Computed values

Na₂HoIO₆ in P2₁/c by r2SCAN => n-type DOS effective mass 0.93 m_e, effective conduction band density of states (300 K) 2.2e+19 per cm³, energy separation to the next conduction band 0.00 eV
Sr₆YMn(BO₃)₆ in P1̄ by r²SCAN+U => single-crystal elastic constant C45 3.3 GPa, single-crystal elastic constant C46 2.8 GPa, single-crystal elastic constant C56 4.6 GPa